Task: estimate the r2SCAN+rVV10 result for AlInN2(010) [wurtzite (10-10)] with a Ta3N5(110) overlayer.
Answer: work of separation 2.63 J/m², shortest distance across 2.13 Å and interface dipole 0.619 eV